crystal  symmetry  theory  conventional cell volume (3 atoms) [Å³]
TiGa₂  P6/mmm  PET-OMat-S (machine-learned potential)  47.93